Computed values

## tetragonal SrAg2S2 (I4_1/amd), +1.5% uniaxial strain along [100]
DFT (r2SCAN) results
hole mass (harmonic mean over directions): 0.521 m_e
energy relative to the unstrained cell: 0.829 meV/atom
uniaxial stress, positive in tension: 0.806 GPa

## monoclinic ordered Bi2Te1.5S1.5 (Cm)
r2SCAN+D3(BJ) results
hole mass (harmonic mean over directions): 0.314 m_e

## tetragonal Sr4ZnCdSi4O2S12 (P-4), +3% uniaxial strain along [100]
DFT (r2SCAN) results
remark: doubtful
hole mass (harmonic mean over directions): 1.489 m_e

## cubic AgMgRhH6 (F-43m)
mBEEF results
hole mass (harmonic mean over directions): 0.940 m_e

## Na3BaCa2Sb2Bi (Amm2)
DFT (PBEsol) results
hole mass (harmonic mean over directions): 0.252 m_e
energy of mixing from Na3Ba3Sb2Bi and Na3Ca3Sb2Bi in the P-62m structure: 4.503 meV/atom

## monoclinic RbAlS2 (C2/c)
r2SCAN-L results
hole mass (harmonic mean over directions): 1.744 m_e

## CsKLiSb (R3m)
DFT (r2SCAN) results
remark: doubtful
hole mass (harmonic mean over directions): 0.833 m_e

## rhombohedral LiCa2AgCl6 (R3), +2% biaxial strain in the (0001) plane
DFT (r2SCAN) results
remark: doubtful
hole mass (harmonic mean over directions): 3.730 m_e

## C4Cl3CoO4Ge (R3), at 1.5 GPa
r2SCAN+D3(BJ) results
remark: doubtful
hole mass (harmonic mean over directions): 7.207 m_e

## C4Cl6Ge2O4Ru (P21/c)
r2SCAN+D3(BJ) results
remark: doubtful
hole mass (harmonic mean over directions): 4.446 m_e

## cubic strontium metasilicate (Pm-3m), -1% biaxial strain in the (001) plane
DFT (PBEsol) results
remark: doubtful
hole mass (harmonic mean over directions): 0.877 m_e

## ZnInGaSe3Te (P1)
DFT (PBEsol) results
hole mass (harmonic mean over directions): 0.231 m_e
shear modulus (Hill average): 19.93 GPa
Young's modulus (Hill average): 50.33 GPa
Poisson's ratio (Hill average): 0.263
longitudinal speed of sound in a polycrystal: 3.377 km/s

## trigonal Al3Ga3P2As4 (P3m1)
mTASK results
hole mass (harmonic mean over directions): 0.280 m_e

## orthorhombic V2MoO8 (Cmm2), -1.5% uniaxial strain along [100]
GLLB-SC results
hole mass (harmonic mean over directions): 2.306 m_e

## monoclinic Zn2Al2SiGeO8F2 (C2)
DFT (PBEsol) results
hole mass (harmonic mean over directions): 3.028 m_e

## monoclinic Sr2HfPtO6 (C2/m), at 10 GPa
SOGGA results
remark: doubtful
hole mass (harmonic mean over directions): 2.869 m_e

## orthorhombic CdBe3S3Se (Pmm2)
DFT (PBEsol) results
hole mass (harmonic mean over directions): 0.484 m_e
shear modulus (Hill average): 42.51 GPa
Young's modulus (Hill average): 108.7 GPa
Poisson's ratio (Hill average): 0.279
longitudinal speed of sound in a polycrystal: 6.033 km/s

## cubic carbon dioxide (Pa-3), +3% uniaxial strain along [110]
HSE06+D3 results
remark: doubtful
hole mass (harmonic mean over directions): 4.947 m_e

## LaTaO4 (Pbca)
DFT (PBEsol) results
hole mass (harmonic mean over directions): 0.919 m_e

## CH3N3O2S (P-1), +3% uniaxial strain along [001]
rVV10 results
remark: doubtful
hole mass (harmonic mean over directions): 4.958 m_e

## β-GaS (P63/mmc), +0.75% uniaxial strain along [11-20]
rev-vdW-DF2 results
hole mass (harmonic mean over directions): 0.373 m_e
energy relative to the unstrained cell: 0.314 meV/atom
uniaxial stress, positive in tension: 0.757 GPa

## rhombohedral ordered Al0.5Ga1.5O3 (R3), +2% biaxial strain in the (0001) plane
DFT (PBEsol) results
hole mass (harmonic mean over directions): 1.605 m_e
energy relative to the unstrained cell: 10.64 meV/atom
mean in-plane stress, positive in tension: 9.148 GPa

## orthorhombic niobium pentoxide (Pbam)
DFT (r2SCAN) results
hole mass (harmonic mean over directions): 4.336 m_e

## trigonal Pb2CdSe2Te (P3m1)
GLLB-SC results
hole mass (harmonic mean over directions): 0.535 m_e

## orthorhombic Li2HgGeS2Te2 (Fmm2)
hybrid DFT (HSE06) results
remark: doubtful
hole mass (harmonic mean over directions): 0.637 m_e

## trigonal SrHfP2O8 (P-3m1)
r2SCAN+D3(BJ) results
hole mass (harmonic mean over directions): 2.138 m_e

## monoclinic CuInZrSe3 (P2_1/m)
optB88-vdW results
remark: doubtful: the gap is so narrow that the bands may be inverted
hole mass (harmonic mean over directions): 0.418 m_e

## tetragonal magnesium orthogermanate (I-42m)
DFT (r2SCAN) results
remark: doubtful
hole mass (harmonic mean over directions): 4.656 m_e

## triclinic C6H14F2N2O10Sn2 (P-1), at 1 GPa
r2SCAN+rVV10 results
remark: doubtful
hole mass (harmonic mean over directions): 2.233 m_e

## monoclinic Rb2HfBr4I2 (C2/m)
DFT (PBEsol) results
remark: doubtful
hole mass (harmonic mean over directions): 1.820 m_e

## orthorhombic Nb2SbO7F (Cmmm), +3% biaxial strain in the (001) plane, other dimensions held
DFT (PBEsol) results
hole mass (harmonic mean over directions): 2.415 m_e
energy relative to the unstrained cell: 33.10 meV/atom
mean in-plane stress, positive in tension: 13.93 GPa

## CsCdSb (P63mc)
DFT (r2SCAN) results
remark: doubtful: the gap is so narrow that the bands may be inverted
hole mass (harmonic mean over directions): 0.103 m_e